Calculated properties

| Formula | Space group | Method | Result |
|---|---|---|---|
| LuAgSeTe | R-3m, rhombohedral | rMS-RPBEl | unit cell volume (hexagonal axes, Z = 6) 632.6 Å³ |
| Y3Cu4Si4 | Immm, orthorhombic | r²SCAN | unit cell volume 368.3 Å³; number of formula units Z 2 |
| ZnInGaS4 | I-4, tetragonal | r2SCAN+rVV10 | unit cell volume (Z = 2) 312.6 Å³; volume per atom 22.33 Å³ |
| Sc2Ni3IrSi4 | P-4m2 | r²SCAN | unit cell volume 140.2 Å³; number of atoms in the cell 10; volume per atom 14.02 Å³ |
| RbMgBi | P4/nmm, tetragonal | r2SCAN+rVV10 | unit cell volume (6 atoms) 211.1 Å³ |
| CsLi2Cl3 | P-4m2, tetragonal | GGA-PBEsol | unit cell volume 147.3 Å³; number of atoms in the cell 6; volume per atom 24.55 Å³ |
| GaB3P3Sb | Cm | MS-B86bl | unit cell volume 244.8 Å³; number of atoms in the cell 16 |
| Sr2NbO4 | P4/mmm | r²SCAN | unit cell volume (Z = 2) 206.5 Å³; volume per atom 14.75 Å³ |
| CdTe | I4/m, tetragonal | PET-OMAD-S+D3(BJ) (machine-learned potential) | unit cell volume (16 atoms) 620.6 Å³; volume per atom 38.79 Å³ |
| Zn4TeSe3 | Cm | GGA-PBEsol | unit cell volume (16 atoms) 448.1 Å³ |
| Rb2ThPbSeS3 | Pm | HSE | unit cell volume (Z = 1) 249.5 Å³; volume per atom 31.19 Å³ |
| AlBNSb | R3m, rhombohedral | GGA-PBEsol | unit cell volume (hexagonal axes, Z = 3) 173.1 Å³; volume per atom 14.43 Å³ |
| Nb6PtAg | Pm-3, cubic | GGA-PBE | unit cell volume (Z = 1) 141.8 Å³ |
| CsLiHgF6 | P-31c, trigonal | r²SCAN | unit cell volume (Z = 2) 334.6 Å³ |
| ordered CdSe0.25Te0.75 | P3m1, trigonal | r²SCAN | unit cell volume 269.2 Å³; number of atoms in the cell 8 |
| Zn2GaSbN4 | Pmn2_1, orthorhombic | r2SCAN+rVV10 | unit cell volume (16 atoms) 197.3 Å³ |
| Tl2Te | P-3m1, trigonal | r2SCAN+rVV10 | unit cell volume (Z = 1) 103.6 Å³ |
| VP | I4_1md, tetragonal | SevenNet-l3i5 (machine-learned potential) | unit cell volume 107.5 Å³; number of formula units Z 4 |
| CuAgCrO4 | I-4, tetragonal | r²SCAN | unit cell volume 208.1 Å³; number of formula units Z 2 |
| Ti4Si3Ge | Pmmm, orthorhombic | PET-MAD-S 1.6 (machine-learned potential) | unit cell volume 118.8 Å³; number of formula units Z 1 |
| CsCaP | P-62m | r²SCAN | unit cell volume 298.6 Å³; number of atoms in the cell 9 |
| In2TiF6 | P-3m1 | r2SCAN+U | unit cell volume 145.1 Å³; number of atoms in the cell 9 |
| Fe2Co2Ga | R-3m, rhombohedral | PET-OMat-S (machine-learned potential) | unit cell volume (hexagonal axes, Z = 3) 176.7 Å³; volume per atom 11.78 Å³ |
| Ac2O2Te | I4/mmm, tetragonal | r2SCAN+rVV10 | unit cell volume (Z = 2) 243.3 Å³; volume per atom 24.33 Å³ |